First-principles data

compound, space group, case, functional, remark, result
CaLaPt2, "Amm2, no. 38", -, r2SCAN, -, (1/ρ)(dρ/dT) at 300 K 0.34 % per K; resistivity ρ at T = 77 K 4.0 uOhm cm; 8 nm wire resistivity at 300 K along the best of three axes 30 uOhm cm; current-weighted carrier mean free path ℓ (300 K) 10 nm; Drude scattering time τ at 300 K 16 fs; electron thermal conductivity ke at 300 K (WF law) 38 W/m-K
Mg2P2Se6, R-3, (0001) surface, r²SCAN+rVV10, -, VBM depth below vacuum 6.27 eV
N3NbY2, "P63/mmc, no. 194", -, r2SCAN, -, rigidity modulus 148 GPa; Young's modulus E 362 GPa
InTaTi4, "C2/m, no. 12", -, r2SCAN, -, Ti-3d N(EF) per eV per Ti atom 1.01; Ta-5d N(EF) per eV per Ta atom 0.87; In-5s N(EF) per eV per In atom 0.032; In-5p N(EF) per eV per In atom 0.41
Mg2ZrN2, P-3m1, -, r²SCAN+rVV10, -, ωp 4.01 eV; root mean square (RMS) electron velocity on the Fermi surface 6.01 ×10⁵ m/s; interconnect figure of merit ρλ 20.7 ×10⁻¹⁶ Ω m²; min. plasma freq. 1.96 eV; largest intraband plasma frequency 4.71 eV; ρλ product along the best axis 15.7 ×10⁻¹⁶ Ω m²
AlCl8Cu2Sc, "C2, no. 5", -, r2SCAN, doubtful, hole effective mass mh* harmonically averaged over directions 7.315 m_e
CaCu2GeS4, I-42m, -, r²SCAN shifted to the HSE06 gap, -, theoretical absorption threshold measured from the band-gap energy 0.14 eV; photon energy hν at the 10 per micron onset of direct absorption 3.11 eV; direct-transition absorption coefficient α(589 nm) 0.00 per μm; ideal solar conversion efficiency of a 0.5 micron thick PV cell without phonon-assisted absorption 8.9 %
C2Cd2TaTi3, "P3m1, no. 156", -, LDA, doubtful: it includes the strain energy of another functional's geometry, formation energy per atom -0.55 eV per atom
C4H5N3S, P-1, -, r²SCAN+rVV10, -, hole mass along an axis tilted 6° from [11−1] 3.6 m_e; hole mass along an axis tilted 18° from [1−11] 5.6 m_e; hole mass along an axis tilted 6° from [011] 11 m_e
Ba3NSe, "C2/c, no. 15", -, r²SCAN+rVV10, -, formation energy per atom -1.23 eV per atom
P6/mmm MgB2(10-11) on Fm-3m CaF2(110), -, -, r²SCAN+rVV10, -, shortest interfacial contact distance 2.00 Å; potential step due to the interface dipole 1.43 eV
SSe2Sn3, "Pnma, no. 62", -, r²SCAN+rVV10, -, net magnetic moment μ 0.00 μ_B/atom
H6PdRb2, "Fm-3m, no. 225", -, PBEsol, -, cell volume per atom 16.7 Å³ per atom
B8CrV, "Pmmm, no. 47", -, r2SCAN, -, crystal density 4.14 g/cm^3; ΔE vs. competing phases 79 meV atom⁻¹; cohesive energy 6.03 eV per atom; Fermi-level density of states 0.21 per eV per atom
Ba6Sc2Ti4O17, P63/mmc, -, r2SCAN, has imaginary modes, maximum imaginary frequency in the phonon spectrum (given as negative) -72 cm⁻¹; ω_max 896 cm⁻¹
Pd8In2Sn, Immm, 119Sn Mössbauer spectrum, r2SCAN, -, Sn isomer shift relative to CaSnO3 or SnO2 1.51 mm/s; quadrupolar splitting for Sn -0.60 mm/s; principal EFG component Vzz at the Sn site 6.85 ×10²¹ V/m²; asymmetry parameter η of the Sn EFG tensor 0.59